Calculated properties

crystal, space group, functional, result
Cd4SSe2Te, Amm2, DFT (r2SCAN), cell volume 472.1 Å³; number of formula units Z 2
ordered Mg0.5Zn0.5SnO2, Imm2, r2SCAN+D3(BJ), cell volume (16 atoms) 262.1 Å³
SnAuU, P63/mmc, DFT (r2SCAN), cell volume 132.3 Å³; number of atoms in the cell 6
LaAlGeO5, C2/c, PBEsol+D3, cell volume 378.7 Å³; number of atoms in the cell 32; volume per atom 11.83 Å³
CsKNiAs2, Pmma, DFT (r2SCAN), cell volume 311.4 Å³; number of formula units Z 2
Hg3CdH4Br4, P1, DFT (r2SCAN), cell volume 339.4 Å³; number of formula units Z 1
IrBi2, P21/c, DFT (r2SCAN), cell volume 301.4 Å³; number of atoms in the cell 12; volume per atom 25.12 Å³
CsTe3I, P2/c, DFT (r2SCAN), cell volume 481.2 Å³; number of atoms in the cell 10; volume per atom 48.12 Å³
ordered Ga0.5Al0.5P0.5As0.5, Pmm2, GFN1-xTB (tight binding), cell volume 88.82 Å³; number of atoms in the cell 4
Ba3P2Se4O4, P-1, DFT (r2SCAN), cell volume (26 atoms) 601.1 Å³; volume per atom 23.12 Å³
body-centered cubic gold, -, DFT (r2SCAN), cell volume 35.34 Å³; number of atoms in the cell 2
Mg16LaLi12, I-43m, DFT (r2SCAN), cell volume 1292 Å³; number of atoms in the cell 58; volume per atom 22.28 Å³
ordered InGa0.5Al0.5S3, R3, DFT (PBE), "cell volume (hexagonal axes, 30 atoms) 613.0 Å³"
MoTaSi2C4, P3m1, MACE-MPA-0 (machine-learned potential), cell volume 96.45 Å³; number of atoms in the cell 8; volume per atom 12.06 Å³
Cu9NiBaP4, C2/m, DFT (PBE), cell volume (60 atoms) 862.2 Å³; volume per atom 14.37 Å³
Au2TlKTe2, C2/m, DFT (PBEsol), cell volume 355.6 Å³; number of formula units Z 2; volume per atom 29.63 Å³